First-principles data

Calculations on Sr2NiIrO6 in P21/c, no. 14 with r²SCAN+U yield a DOS effective mass m_d* of the conduction band of 9.3 mₑ, a N_c at 300 K of 7.1e+20 cm^-3, a separation between the lowest conduction band and the next one of the same spin of 0.00 eV, a m_h of 6.0 mₑ, a density of states effective mass of holes of 13 mₑ and a VB effective density of states at 300 K of 1.2e+21 cm^-3.

With r²SCAN+rVV10, we obtain for Na3LaNd2Se6 in C2/m, no. 12 a DOS effective mass m_d* of the conduction band of 1.3 mₑ, a N_c at 300 K of 3.6e+19 cm^-3, an energy separation to the next conduction band of 0.38 eV, a m_h of 1.2 mₑ, a density of states effective mass of holes of 3.4 mₑ and a VB effective density of states at 300 K of 1.5e+20 cm^-3.

Calculations on Ba2Si2O5(OH)2·H2O in Fdd2, no. 43 with r2SCAN yield a DOS effective mass m_d* of the conduction band of 0.47 mₑ, a N_c at 300 K of 8.1e+18 cm^-3, an energy separation to the next conduction band of 1.12 eV, a m_h of 12 mₑ, a density of states effective mass of holes of 11 mₑ and a VB effective density of states at 300 K of 8.9e+20 cm^-3.

With r2SCAN, we obtain for ilmenite NaBiO3 in R-3 a DOS effective mass m_d* of the conduction band of 0.40 mₑ, a N_c at 300 K of 6.4e+18 cm^-3, an energy separation to the next conduction band of 2.36 eV, a m_h of 12 mₑ, a density of states effective mass of holes of 25 mₑ and a VB effective density of states at 300 K of 3.2e+21 cm^-3.

Calculations on Tc2O2F3 in C2/c, no. 15 with r2SCAN yield a DOS effective mass m_d* of the conduction band of 3.8 mₑ, a N_c at 300 K of 1.9e+20 cm^-3, a separation between the lowest conduction band and the next one of the same spin of 0.00 eV, a m_h of 2.8 mₑ, a density of states effective mass of holes of 7.9 mₑ and a VB effective density of states at 300 K of 5.6e+20 cm^-3.

With r²SCAN+U, we obtain for Na2UO2(BO3) in Cmcm, no. 63 a DOS effective mass m_d* of the conduction band of 11 mₑ, a N_c at 300 K of 9.3e+20 cm^-3, a separation between the lowest conduction band and the next one of the same spin of 0.17 eV, a density of states effective mass of holes of 43 mₑ, a VB effective density of states at 300 K of 7e+21 cm^-3 and a VB1–VB2 splitting in the spin channel of the VBM of 1.42 eV.

With r²SCAN+U+rVV10, we obtain for CsTl2FeCl5 in I4/mcm a DOS effective mass m_d* of the conduction band of 4.4 mₑ, a N_c at 300 K of 2.3e+20 cm^-3, a separation between the lowest conduction band and the next one of the same spin of 0.33 eV, a density of states effective mass of holes of 20 mₑ, a VB effective density of states at 300 K of 2.2e+21 cm^-3 and a VB1–VB2 splitting in the spin channel of the VBM of 0.20 eV.

Calculations on Cs3Ca2NpSe6 in C2/m with r²SCAN+rVV10 yield a DOS effective mass m_d* of the conduction band of 5.6 mₑ, a N_c at 300 K of 3.3e+20 cm^-3, a separation between the lowest conduction band and the next one of the same spin of 0.00 eV, a m_h of 5.9 mₑ, a density of states effective mass of holes of 7.7 mₑ and a VB effective density of states at 300 K of 5.3e+20 cm^-3.

With r²SCAN+U, we obtain for BaCoF5 in P212121, no. 19 a DOS effective mass m_d* of the conduction band of 29 mₑ, a N_c at 300 K of 3.9e+21 cm^-3, a separation between the lowest conduction band and the next one of the same spin of 0.00 eV, a m_h of 10 mₑ, a density of states effective mass of holes of 10 mₑ and a VB effective density of states at 300 K of 8e+20 cm^-3.

With r2SCAN, we obtain for LiPuOTe in P4/nmm, no. 129 a DOS effective mass m_d* of the conduction band of 4.5 mₑ, a N_c at 300 K of 2.4e+20 cm^-3, a separation between the lowest conduction band and the next one of the same spin of 0.00 eV, a separation between E_c↑ and E_c↓ of 1.40 eV, a m_h of 6.0 mₑ and a density of states effective mass of holes of 4.4 mₑ.

With r²SCAN+rVV10, we obtain for CaThP2 in R-3m, no. 166 a DOS effective mass m_d* of the conduction band of 0.82 mₑ, a N_c at 300 K of 1.9e+19 cm^-3, an energy separation to the next conduction band of 1.97 eV, a m_h of 0.69 mₑ, a density of states effective mass of holes of 1.0 mₑ and a VB effective density of states at 300 K of 2.7e+19 cm^-3.

With r2SCAN, we obtain for beta-HfMo2O8 a DOS effective mass m_d* of the conduction band of 2.0 mₑ, a N_c at 300 K of 6.9e+19 cm^-3, an energy separation to the next conduction band of 0.16 eV, a m_h of 3.8 mₑ, a density of states effective mass of holes of 6.2 mₑ and a VB effective density of states at 300 K of 3.9e+20 cm^-3.

With r2SCAN, we obtain for Na2IrCuH6 in P-3m1, no. 164 a DOS effective mass m_d* of the conduction band of 1.2 mₑ, a N_c at 300 K of 3.2e+19 cm^-3, an energy separation to the next conduction band of 1.43 eV, a m_h of 1.6 mₑ, a density of states effective mass of holes of 3.1 mₑ and a VB effective density of states at 300 K of 1.3e+20 cm^-3.

Calculations on Rb2HfF6 in P42/mnm, no. 136 with r2SCAN yield a DOS effective mass m_d* of the conduction band of 0.61 mₑ, a N_c at 300 K of 1.2e+19 cm^-3, an energy separation to the next conduction band of 0.86 eV, a m_h of 39 mₑ, a density of states effective mass of holes of 22 mₑ and a VB effective density of states at 300 K of 2.5e+21 cm^-3.

With r²SCAN+U, we obtain for CoMnO3 in R-3, no. 148 a DOS effective mass m_d* of the conduction band of 6.2 mₑ, a N_c at 300 K of 3.9e+20 cm^-3, a separation between the lowest conduction band and the next one of the same spin of 0.17 eV, a separation between E_c↑ and E_c↓ of 0.89 eV, a m_h of 3.1 mₑ and a density of states effective mass of holes of 6.6 mₑ.

With r2SCAN, we obtain for K2LaAcO4 in P2/m a DOS effective mass m_d* of the conduction band of 0.63 mₑ, a N_c at 300 K of 1.3e+19 cm^-3, an energy separation to the next conduction band of 0.00 eV, a m_h of 1.9 mₑ, a density of states effective mass of holes of 2.2 mₑ and a VB effective density of states at 300 K of 8.4e+19 cm^-3.

Calculations on MgCoCrS4 in Imma, no. 74 with r2SCAN yield a DOS effective mass m_d* of the conduction band of 1.6 mₑ, a N_c at 300 K of 5.3e+19 cm^-3, a separation between the lowest conduction band and the next one of the same spin of 0.00 eV, a m_h of 4.4 mₑ, a density of states effective mass of holes of 7.1 mₑ and a VB effective density of states at 300 K of 4.7e+20 cm^-3.

With r²SCAN+rVV10, we obtain for Y3AlTe6 in Cmc21, no. 36 a DOS effective mass m_d* of the conduction band of 0.85 mₑ, a N_c at 300 K of 2e+19 cm^-3, an energy separation to the next conduction band of 0.09 eV, a m_h of 0.55 mₑ, a density of states effective mass of holes of 1.5 mₑ and a VB effective density of states at 300 K of 4.5e+19 cm^-3.

Calculations on Tl3LaPr2Te6 in C2/m, no. 12 with r²SCAN+rVV10 yield a DOS effective mass m_d* of the conduction band of 2.0 mₑ, a N_c at 300 K of 6.9e+19 cm^-3, an energy separation to the next conduction band of 0.21 eV, a m_h of 0.25 mₑ, a density of states effective mass of holes of 0.24 mₑ and a VB effective density of states at 300 K of 3e+18 cm^-3.

Calculations on K2NiCl6 in Fm-3m, no. 225 with r²SCAN+U+rVV10 yield a DOS effective mass m_d* of the conduction band of 1.5 mₑ, a N_c at 300 K of 4.6e+19 cm^-3, an energy separation to the next conduction band of 0.76 eV, a m_h of 1.7 mₑ, a density of states effective mass of holes of 6.7 mₑ and a VB effective density of states at 300 K of 4.4e+20 cm^-3.

With r2SCAN, we obtain for Cs4CdU3O12 in Im-3m, no. 229 a DOS effective mass m_d* of the conduction band of 28 mₑ, a N_c at 300 K of 3.7e+21 cm^-3, an energy separation to the next conduction band of 0.00 eV, a m_h of 2.8 mₑ, a density of states effective mass of holes of 9.1 mₑ and a VB effective density of states at 300 K of 6.9e+20 cm^-3.

With r²SCAN+U, we obtain for TlSr2CoO5 in Cmc21, no. 36 a DOS effective mass m_d* of the conduction band of 0.58 mₑ, a N_c at 300 K of 1.1e+19 cm^-3, a separation between the lowest conduction band and the next one of the same spin of 0.18 eV, a m_h of 5.2 mₑ, a density of states effective mass of holes of 7.1 mₑ and a VB effective density of states at 300 K of 4.7e+20 cm^-3.

Calculations on BaMnO2I in Cmcm, no. 63 with r²SCAN+U+rVV10 yield a DOS effective mass m_d* of the conduction band of 6.4 mₑ, a N_c at 300 K of 4.1e+20 cm^-3, a separation between the lowest conduction band and the next one of the same spin of 0.48 eV, a m_h of 1.2 mₑ, a density of states effective mass of holes of 3.6 mₑ and a VB effective density of states at 300 K of 1.7e+20 cm^-3.

With r²SCAN+U, we obtain for Na4LiCoF8 in Cmmm a DOS effective mass m_d* of the conduction band of 25 mₑ, a N_c at 300 K of 3.1e+21 cm^-3, a separation between the lowest conduction band and the next one of the same spin of 0.12 eV, a density of states effective mass of holes of 20 mₑ, a VB effective density of states at 300 K of 2.3e+21 cm^-3 and a VB1–VB2 splitting in the spin channel of the VBM of 0.02 eV.